DFT results

We ran PBE on CrO2Cl2 in Fmm2 and found that its density ρ is 1.56 g/cm3, its decomposition energy ΔEd (compound minus competing phases) is -61 meV atom⁻¹ and its cohesive energy (E_coh) is 3.93 eV per atom. When AgMoAsO6 in P3 is calculated with r²SCAN, the density ρ is 5.60 g/cm3 and the cohesive energy (E_coh) is 4.54 eV per atom. We ran r²SCAN on Ba2CaMn2Bi2O2 in I4/mmm and found that its density ρ is 6.66 g/cm3, its decomposition energy ΔEd (compound minus competing phases) is 50 meV atom⁻¹ and its cohesive energy (E_coh) is 4.18 eV per atom. We ran r2SCAN+rVV10 on Cs2PtGe in Cmcm and found that its density ρ is 4.53 g/cm3, its cohesive energy (E_coh) is 3.26 eV per atom and its DOS at the Fermi level is 0.56 per eV per atom.